At the r2SCAN level, Sc4Pd2AuIn (R-3m) shows a states at Fermi level with spin-orbit coupling of 0.63 per eV per atom. At the r2SCAN level, Cu3Ni3Te8 (R-3m) shows a states at Fermi level with spin-orbit coupling of 0.59 per eV per atom.